According to r2SCAN+rVV10, tetragonal BiO4Pa (I41/amd, tetragonal) has a density of 10.30 g/cm³ and a cohesive energy of 6.36 eV/atom. According to r2SCAN+rVV10, Na(HF)2F·H2O (Cc) has a density of 1.91 g/cm³, an energy above competing phases of 30 meV/atom and a cohesive energy of 3.58 eV/atom. At the r2SCAN+U level, tetragonal CsMnNbO4 (I-4, tetragonal) shows a density of 3.51 g/cm³ and an energy above competing phases of 69 meV/atom. At the PBE level, RbMnO2 (I-42d) shows a calculated least direct gap of 0.27 eV. According to r2SCAN+rVV10, monoclinic HgNiS2 (P21/c, monoclinic) has a density of 7.28 g/cm³, an energy above competing phases of 77 meV/atom and a cohesive energy of 3.25 eV/atom. According to r2SCAN, orthorhombic F5SbTl2 (Cmcm, orthorhombic) has a magnetic moment of 0.00 μB per atom. At the r2SCAN level, hexagonal hafnium diphosphide (P6/mmm, hexagonal) shows a volume of 15.9 Å³ per atom. At the r2SCAN+rVV10 level, Ba2H3Br (P-3m1) shows an electron effective mass of 0.53 electron masses.